DFT results

formula  symmetry  case  method  d_max from C to its first coordination shell [Å]  relative volume change [%]
monoclinic C2H2N6O4  P21/c  P = 2 GPa  r2SCAN+D3(BJ)  1.436  -9.060